Calculated properties

CrRuSbO7 [C2] was studied in r2SCAN+U+rVV10 (remark: the magnetic order is undecided), where its magnetic moment equals 0.21 μB/atom.
C₁₂H₁₂Cl₄N₂O₂U [P-1, #2] was studied in hybrid DFT (HSE06), where its calculated direct gap Eg^dir equals 3.12 eV, its bandgap calculated with spin–orbit coupling (SOC) equals 3.12 eV and its calculated direct gap Eg,dir with spin-orbit coupling included equals 3.12 eV.
Within hybrid DFT (HSE06), V₂Cd₃O₈ [Cmce, #64] is found to have a calculated energy gap of 4.39 eV.
Within PBEsol + spin-orbit coupling, PtCaSi [P2₁3, #198] is found to have a λe-ph of 0.22, a Σλ_ν/λ for the three lowest phonon branches (ν = 1–3) of 22 %, a superconducting transition temperature of 0.00 K, a Tc (anisotropic) of 0.00 K, a phonon-enhanced Sommerfeld coefficient of 1.6 mJ/(K² mol of formula units) and an electronic density of states N(EF) for both spin directions of 0.19 per eV per atom.
Ti₃RhBa₄O₁₂ [P3m1, #156] was studied in DFT (r2SCAN), where its avg. Bader vol. (Ba) equals 21.3 Å³, its avg. Bader vol. (Rh) equals 10.6 Å³, its avg. Bader vol. (Ti) equals 6.9 Å³ and its avg. Bader vol. (O) equals 12.4 Å³.
Within DFT (r2SCAN), V4AuZnC2 [P-6m2] is found to have a (ρλ)_max (worst transport axis) of 23.2 ×10⁻¹⁶ Ω m².
The (10-10) surface plane of Cu₂Ni [P-3m1, #164] (10.8 Å slab) was studied in HSE12s, where its calculated energy gap equals 0.00 eV.
Ti2Mn2RuIrSi2 [P-4m2] was studied in r2SCAN + spin-orbit coupling, where its Ti orbital moment for magnetization along the c axis equals -0.002 μ_B, its Ru orbital moment for magnetization along the c axis equals 0.010 μ_B, its Ir orbital moment for magnetization along the c axis equals 0.011 μ_B, its local orbital moment on Ti for spin quantisation along the a axis equals -0.002 μ_B, its local orbital moment on Ru for spin quantisation along the a axis equals 0.010 μ_B and its local orbital moment on Ir for spin quantisation along the a axis equals 0.011 μ_B.
Within DFT (r2SCAN), GaSc₃N₂ [P6₃/mmc, #194] is found to have a shear elastic modulus of 101 GPa and a Young's modulus (Y) of 243 GPa.
MnHfSi [P-62m, #189] was studied in DFT (r2SCAN), where its real part of the dielectric function at 633 nm equals 3.4 and its optical dielectric constant (imaginary part, 633 nm) equals 22.
IrNi₂MgO₆ [R3, #146] was studied in r2SCAN+U, where its DOS effective mass md* of the conduction band equals 3.3 m_0, its NC (300 K) equals 1.5e+20 cm^-3, its energy of the next same-spin conduction band above the lowest conduction band equals 0.32 eV, its energy offset to the CBM of the other spin channel equals 2.79 eV, its hole effective mass mh* equals 2.3 m_0 and its m*_DOS,h equals 5.2 m_0.
GaFe₂Ba₃O₉ [P-3m1, #164] was studied in hybrid DFT (HSE06), where its calculated energy gap equals 0.00 eV.
Within DFT (r2SCAN), PdCa₂Si [P2₁/m, #11] is found to have an elastic stiffness constant C11 of 88.9 GPa, an elastic stiffness constant C12 of 42.1 GPa, an elastic stiffness constant C13 of 31.9 GPa, an elastic stiffness constant C22 of 95.3 GPa, an elastic stiffness constant C23 of 24.6 GPa and an elastic stiffness constant C33 of 76.1 GPa.
BaB4O7 [Pnma] was studied in DFT (r2SCAN) (remark: without LO-TO splitting), where its highest optical phonon frequency at Γ equals 1347 cm^-1.
Ga on Al's site next to Hf on Al's site in θ-Al2O3 [C2/m] was studied in hybrid DFT (HSE06), where its spin magnetic moment in the +1 charge state equals 0 μ_B and its spin magnetic moment in the -1 charge state equals 0 μ_B.
amorphous Ge35Sb6Te59 was studied in r2SCAN+rVV10 (remark: a learned potential made the glass), where its density equals 5.549 g/cc, its Young's modulus (Y) equals 24.674 GPa, its mean coordination number equals 2.807, its average bond distance equals 2.737 Å and its formation energy per atom (E_form) equals 0.049 eV/atom.
Ge vacancy in clinopyroxene MgGeO3 [C2/c] (in the growth that favours it most) was studied in r2SCAN with HSE06 band edges (remark: further charges may be stable), where its ΔHf (EF = E_VBM + Eg/2) equals 5.54 eV.
Within DFT (r2SCAN), the (001) surface plane of Co₂Sr₅N₄ [P4/ncc, #130] (terminated by 4 Sr over 4 N) (remark: The ionisation energy lies outside the usual range, so it may be wrong) is found to have a surface relaxation Δz of the outer Sr atoms (relative to the slab center, outward positive) of 0.07 Å.
Within DFT (r2SCAN), Mn3Co4Ga [I4/mmm] is found to have an ε2 at 0.5 eV excluding the intraband (Drude) term of 98, an ε2 at 0.75 eV excluding the intraband (Drude) term of 51, an ε2 at 1 eV excluding the intraband (Drude) term of 29, an ε2 at 1.25 eV excluding the intraband (Drude) term of 17 and an ε2 at 1.5 eV excluding the intraband (Drude) term of 12.
LaMgNi2 [P63/mmc] was studied in DFT (r2SCAN), where its plasma energy equals 3.28 eV, its root-mean-square Fermi velocity equals 3.89 ×10⁵ m/s, its resistivity–mean free path product (ρλ) equals 18.3 ×10⁻¹⁶ Ω m², its lowest plasma frequency ωp equals 2.92 eV, its ωp,max equals 3.44 eV and its resistivity–mean free path product along the best axis equals 17.4 ×10⁻¹⁶ Ω m².
Within DFT (PBEsol), PtAuCaGe₂ [I-4m2, #119] is found to have a density of 9.888 g/cc, a mean nearest-neighbour (NN) spacing of 2.674 Å, a unit-cell edge length a of 4.402 Å, a c-axis lattice parameter of 10.01 Å and a mean distance between the gold site and the 4 closest atoms of 2.536 Å.
A thorium interstitial (Thᵢ) in ThCl₄ [I4₁/amd, #141] was studied in r2SCAN+rVV10 with HSE06 band edges (remark: From another starting structure this defect rearranged the whole cell, so a lower form exists, its energies are upper limits, and its levels may be wrong), where its zero-phonon line energy E_ZPL for capture of an electron by the defect with charge +4 equals 2.85 eV, its lattice relaxation energy for electron capture by the +4 charge state equals 0.74 eV, its average phonon energy for electron capture in charge state +4 equals 22 meV, its classical ΔEb for nonradiative electron capture at charge +4 equals 1.51 eV, its luminescence band maximum for radiative capture of an electron by the defect with charge +4 equals 2.11 eV and its spectral width of the emission at T = 300 K (e⁻ capture, initial q = +4) equals 0.47 eV.
YLaI₂Cl₄ [C2, #5] was studied in r2SCAN+U ΔSCF, scaled to measurement, where its estimated E_abs (Ce³⁺, lowest 4f→5d) equals 3.44 eV.
non-crystalline SiNH (atomic ratio Si:N:H = 51:38:11, 2.671 g/cc) was studied in r2SCAN with HSE06's shift (remark: a learned potential made the glass; this method failed a lab check: refractive index), where its refractive index at 633 nm equals 2.648.